DFT (r2SCAN) predicts that the Mg-Zn-Ga compound Mg6ZnGa2 (#71) has a resistivity times mean free path along worst axis of 16.6 ×10⁻¹⁶ Ω m².
DFT (r2SCAN) predicts that the Sc-Pt-Sn compound Sc2PtSn2 (#12) has a resistivity times mean free path along worst axis of 30.4 ×10⁻¹⁶ Ω m².